DFT results

Zr3GeO8 (space group #121); HSE; net moment 0.00 μB/formula unit
Y5CuS4 (space group #87); HSE; total magnetic moment 0.00 μB/formula unit
CoMn2F6 (space group #2); r2SCAN+U; magnetic moment per formula unit 7.00 μB
Zr4Ir2Co (space group #166); GGA-PBEsol (remark: another spin order may be lower); magnetic moment 0.91 μB/formula unit
RbPbCu2F8 (space group #82); r²SCAN; net magnetic moment 1.00 μB per formula unit
CaRuO2S (space group #123); GGA-PBE (remark: doubtful; another spin order may be lower); total moment μ_tot 0.65 μB per formula unit
La5N4H (space group #12); r²SCAN; total magnetic moment 0.00 μB/formula unit
YHo2Cs3Se6 (space group C2/m); GGA-PBEsol (remark: not the ground state; doubtful: a reported test of magnetic order or of stability may not show what is said of it); total magnetic moment 8.00 μB per formula unit
LaMnRhSi2 (space group #119); r²SCAN; magnetic moment 0.00 μB per formula unit
SrB2C8 (space group #52); HSE; total magnetic moment per formula unit 0.00 μB
MoReS3Se (space group #156); GGA-PBE; magnetic moment 0.27 μB per formula unit
Ba2SmBiO6 (space group #14); GGA-PBE (remark: 4f moments left out); total spin moment per formula unit 0.00 μB
GdZnPO (space group #166); r²SCAN; magnetic moment per formula unit 0.00 μB
TiMo3BeB (space group Aem2); r²SCAN; net moment 0.00 μB/formula unit
SrMg15Te8S8 (space group C2); HSEsol; total magnetic moment per formula unit 0.00 Bohr magnetons
K4TiS4 (space group #215); GGA-PBE; total spin moment 0.00 μB per formula unit
zirconium oxide sulfide (ZrOS) (space group #166); HSE; magnetic moment per formula unit 0.00 μB
CuNiCrF6 (space group P321); PBE+U (remark: another spin order may be lower); magnetic moment 5.00 μB/formula unit
Sm3CuGeS7 (space group #173); r²SCAN (remark: 4f moments left out); magnetic moment 0.00 μB per formula unit
delafossite copper(I) gallium oxide; r2SCANh; net magnetic moment 0.00 μB/formula unit
GaTi5S8 (space group #8); r²SCAN; net magnetic moment 0.00 μB/formula unit
RbLiZrF6 (space group #71); r²SCAN; total magnetic moment per formula unit 0.00 μB
Ca2HfZrN4 (space group #119); r²SCAN; magnetic moment 0.00 μB per formula unit
FeCoPt2 (space group #123); r²SCAN; total magnetic moment per formula unit 5.98 μB